Mg2SnSiP4 (I-4)
functional: PBEsol
mean electronic relative permittivity: 9.150
mean linear thermal expansion coefficient at 300 K: 2.964 10⁻⁶/K
mean Grüneisen parameter at 300 K: 0.382
heat capacity at constant pressure at 300 K: 172.56 J/(mol K)
entropy at 298.15 K: 207.44 J/(mol K)
long-wavelength refractive index (mean over directions): 3.025

Sc4PtIn3 (P4/mmm, #123)
functional: r2SCAN
energy above hull: 42 meV/atom
cohesive energy: 4.36 eV/atom
states at Fermi level: 0.65 per eV per atom
unenhanced Sommerfeld coefficient: 12.24 mJ/(mol K²)
density: 7.00 g/cm³
formation energy with spin-orbit coupling: -0.730 eV/atom

a-Si23As17Te60
functional: r2SCAN+rVV10
remark: a learned potential made the glass
vibrational entropy at 300 K: 5.06 k_B per atom
zero-point energy: 28.5 meV/atom

Fe2PdPtTe8 (C2/m, #12), +2% biaxial strain parallel to (001)
functional: PBEsol+DMFT
electronic heat capacity coefficient γ: 52.46 mJ/(mol K²)